1. tetragonal BIn2LaOs2 in P4/mmm: DFT (r2SCAN) unit-cell volume 112.9 Å³, number of atoms in the cell 6, volume per atom 18.82 Å³
2. Sc5Co in C2/m: DFT (PBEsol) cell volume V 247.4 Å³, number of atoms in the cell 12
3. rhombohedral molybdenum disulfide: rev-vdW-DF2 cell volume (hexagonal axes, Z = 3) 160.0 Å³
4. rhombohedral GaIn3N4 in R3m: GFN1-xTB (tight binding) conventional cell volume (hexagonal axes) 386.5 Å³, number of formula units Z 3
5. orthorhombic AlF5Ge in Immm: DFT (r2SCAN) volume of the conventional unit cell 186.2 Å³, number of atoms in the cell 14
6. monoclinic CeCsS3 in C2/m: r²SCAN+rVV10 unit cell volume (Z = 4) 601.0 Å³, volume per atom 30.05 Å³
7. cubic Cd3Te4Zn in Pm-3m: rMS-RPBEl volume of the conventional unit cell 217.2 Å³, number of atoms in the cell 8, volume per atom 27.15 Å³
8. MnIr2Ga8 in C2/m: DFT (r2SCAN) unit-cell volume (Z = 2) 391.2 Å³
9. rhombohedral MgSb2Sn in R3m: DFT (r2SCAN) volume of the unit cell (hexagonal axes) 417.9 Å³, number of formula units Z 3
10. cubic barium zirconate in Pm-3m: DFT (r2SCAN) unit cell volume (5 atoms) 74.29 Å³
11. tetragonal Lu2MgO6Ti in P4/mmm: DFT (PBEsol) cell volume V 109.9 Å³, number of formula units Z 1
12. triclinic Br2I2OW in P1: r²SCAN+rVV10 unit cell volume 347.3 Å³, number of atoms in the cell 12
13. SbCoO3 in Pnma: PBE+U unit-cell volume 234.2 Å³, number of atoms in the cell 20
14. trigonal Bi4GeTe7 in P-3m1: LAK cell volume (12 atoms) 447.7 Å³
15. Ni4AlPSe4 in P63mc: r²SCAN+rVV10 cell volume (Z = 4) 692.0 Å³
16. monoclinic Mo2SSe7Sn2 in Pm: PBE+D3(BJ) unit-cell volume 268.3 Å³, number of atoms in the cell 12, volume per atom 22.36 Å³
17. monoclinic C15H17CuN5O in P2_1: r²SCAN+rVV10 unit cell volume (78 atoms) 696.5 Å³
18. tetragonal EuNb2O6 in P4/mmm: SevenNet-0 (machine-learned potential) cell volume (Z = 1) 128.3 Å³
19. tetragonal Ni6SnV in P4/mmm: DFT (r2SCAN) volume of the conventional unit cell 93.68 Å³, number of atoms in the cell 8
20. MnFeCo2 in P2/m: MEAM (force field) unit-cell volume (Z = 1) 45.55 Å³
21. tetragonal NiPd4Pt4 in I4/mmm: DFT (PBEsol) conventional cell volume 258.4 Å³, number of formula units Z 2, volume per atom 14.36 Å³
22. hexagonal Ag2Hg in P6/mmm: PBE+D3(BJ) cell volume V 56.29 Å³, number of formula units Z 1
23. monoclinic Cu2GeS3 in Cc: hybrid DFT (HSE06) cell volume V (24 atoms) 447.4 Å³
24. monoclinic Mg2O8SiSnZn2 in C2/m: r²SCAN+rVV10 unit-cell volume 291.9 Å³, number of atoms in the cell 28, volume per atom 10.43 Å³